With PET-MAD-S 1.6 (machine-learned potential), we obtain for HgIn4SeTe2 (No. 10) a unit cell volume of 225.7 Å³ and a number of formula units Z of 1.